r2SCAN+rVV10 predicts that orthorhombic Ba₂GeSe (#63) has a stiffness coefficient c44 of 11.5 GPa, a stiffness coefficient c55 of 40.9 GPa and a stiffness coefficient c66 of 16.6 GPa.

r2SCAN predicts that orthorhombic Mn₃Pt₂Rh₃ (#65) has a stiffness coefficient c11 of 284 GPa, a stiffness coefficient c12 of 157 GPa, a stiffness coefficient c13 of 156 GPa, a stiffness coefficient c22 of 282 GPa, a stiffness coefficient c23 of 140 GPa and a stiffness coefficient c33 of 277 GPa.

r2SCAN predicts that rhombohedral Ga₃Pt₃Sc (#148) has a stiffness coefficient c11 of 240 GPa, a stiffness coefficient c12 of 99.3 GPa, a stiffness coefficient c13 of 116 GPa, a stiffness coefficient c33 of 216 GPa, a stiffness coefficient c44 of 59.9 GPa and a stiffness coefficient c14 of -2.3 GPa.

r2SCAN gives triclinic BaBiLaO₆Sr (#2) a stiffness coefficient c45 of -3.4 GPa, a stiffness coefficient c46 of -5.0 GPa and a stiffness coefficient c56 of 1.3 GPa.

r2SCAN+rVV10 gives monoclinic Ba₂O₂Sb₂Se₃ (#12) a stiffness coefficient c44 of 21.9 GPa, a stiffness coefficient c55 of 25.4 GPa, a stiffness coefficient c66 of 26.2 GPa, a stiffness coefficient c15 of 9.9 GPa, a stiffness coefficient c25 of 9.1 GPa and a stiffness coefficient c35 of 8.9 GPa.

r2SCAN gives NbPtGa (F-43m) a stiffness coefficient c11 of 251 GPa, a stiffness coefficient c12 of 148 GPa and a stiffness coefficient c44 of 95.2 GPa.

r2SCAN predicts that monoclinic As₂CoHf₄Ni (#6) has a stiffness coefficient c11 of 304 GPa, a stiffness coefficient c12 of 102 GPa, a stiffness coefficient c13 of 87.7 GPa, a stiffness coefficient c22 of 264 GPa, a stiffness coefficient c23 of 119 GPa and a stiffness coefficient c33 of 233 GPa.

r2SCAN gives tetragonal P₃Rh₄TiY₂ (#115) a stiffness coefficient c11 of 227 GPa, a stiffness coefficient c12 of 154 GPa, a stiffness coefficient c13 of 130 GPa, a stiffness coefficient c33 of 255 GPa, a stiffness coefficient c44 of 52.7 GPa and a stiffness coefficient c66 of 106 GPa.

r2SCAN gives orthorhombic Cu₃La₂Pt (#25) a stiffness coefficient c11 of 97.2 GPa, a stiffness coefficient c12 of 60.0 GPa, a stiffness coefficient c13 of 57.8 GPa, a stiffness coefficient c22 of 119 GPa, a stiffness coefficient c23 of 99.0 GPa and a stiffness coefficient c33 of 123 GPa.

r2SCAN+rVV10 predicts that rhombohedral BrGeLaMg (#166) has a stiffness coefficient c11 of 90.5 GPa, a stiffness coefficient c12 of 22.4 GPa, a stiffness coefficient c13 of 16.4 GPa, a stiffness coefficient c33 of 32.5 GPa, a stiffness coefficient c44 of 15.1 GPa and a stiffness coefficient c14 of 0.6 GPa.

r2SCAN gives CuSnSbO6 (P42nm) a stiffness coefficient c11 of 251 GPa, a stiffness coefficient c12 of 170 GPa, a stiffness coefficient c13 of 137 GPa, a stiffness coefficient c33 of 426 GPa, a stiffness coefficient c44 of 104 GPa and a stiffness coefficient c66 of 187 GPa.

r2SCAN predicts that monoclinic Ba₂Fe₂NP₂ (#12) has a stiffness coefficient c46 of 5.3 GPa.

r2SCAN predicts that monoclinic Al₆La₄O₁₅ (#15) has a stiffness coefficient c44 of 42.8 GPa, a stiffness coefficient c55 of 28.8 GPa, a stiffness coefficient c66 of 41.7 GPa, a stiffness coefficient c15 of -8.6 GPa, a stiffness coefficient c25 of -9.3 GPa and a stiffness coefficient c35 of -17.7 GPa.

r2SCAN predicts that tetragonal Ga₆LaRu (#123) has a stiffness coefficient c11 of 146 GPa, a stiffness coefficient c12 of 56.8 GPa, a stiffness coefficient c13 of 70.8 GPa, a stiffness coefficient c33 of 137 GPa, a stiffness coefficient c44 of 36.1 GPa and a stiffness coefficient c66 of 39.6 GPa.

r2SCAN+rVV10 gives rhombohedral N₂Y₃ (#166) a stiffness coefficient c11 of 235 GPa, a stiffness coefficient c12 of 60.7 GPa, a stiffness coefficient c13 of 36.5 GPa, a stiffness coefficient c33 of 189 GPa, a stiffness coefficient c44 of 21.0 GPa and a stiffness coefficient c14 of -6.8 GPa.

r2SCAN predicts that monoclinic Ba₃Cu₄Si₂ (#12) has a stiffness coefficient c11 of 79.6 GPa, a stiffness coefficient c12 of 22.5 GPa, a stiffness coefficient c13 of 30.6 GPa, a stiffness coefficient c22 of 97.1 GPa, a stiffness coefficient c23 of 28.3 GPa and a stiffness coefficient c33 of 65.5 GPa.

r2SCAN+U+rVV10 predicts that KFeCl4 (Pnna) has a stiffness coefficient c11 of 30.4 GPa, a stiffness coefficient c12 of 12.5 GPa, a stiffness coefficient c13 of 8.8 GPa, a stiffness coefficient c22 of 20.2 GPa, a stiffness coefficient c23 of 6.3 GPa and a stiffness coefficient c33 of 26.9 GPa.

r2SCAN+U predicts that FeF2 (C2/m) has a stiffness coefficient c11 of 111 GPa, a stiffness coefficient c12 of 65.1 GPa, a stiffness coefficient c13 of 56.8 GPa, a stiffness coefficient c22 of 144 GPa, a stiffness coefficient c23 of 49.3 GPa and a stiffness coefficient c33 of 58.2 GPa.

r2SCAN gives monoclinic SrGa₂O₄ (strontium gallate) (#4) a stiffness coefficient c46 of 0.7 GPa.

r2SCAN+rVV10 gives Rb4SnS4 (P-43n) a stiffness coefficient c11 of 39.2 GPa, a stiffness coefficient c12 of 14.5 GPa and a stiffness coefficient c44 of 6.9 GPa.

r2SCAN gives double perovskite IrNaNd₂O₆ a stiffness coefficient c44 of 69.0 GPa, a stiffness coefficient c55 of 46.7 GPa, a stiffness coefficient c66 of 70.0 GPa, a stiffness coefficient c15 of 4.5 GPa, a stiffness coefficient c25 of -7.2 GPa and a stiffness coefficient c35 of 7.9 GPa.

r2SCAN gives rhombohedral In₂O₆SnSr (#148) a stiffness coefficient c15 of 8.0 GPa.

r2SCAN predicts that Nb3Mn8Ga (P3m1) has a stiffness coefficient c11 of 193 GPa, a stiffness coefficient c12 of 14.4 GPa, a stiffness coefficient c13 of 37.6 GPa, a stiffness coefficient c33 of 238 GPa, a stiffness coefficient c44 of 71.6 GPa and a stiffness coefficient c14 of 3.5 GPa.

r2SCAN+rVV10 gives orthorhombic GaLa₃Se₆ (#36) a stiffness coefficient c44 of 17.6 GPa, a stiffness coefficient c55 of 17.2 GPa and a stiffness coefficient c66 of 19.3 GPa.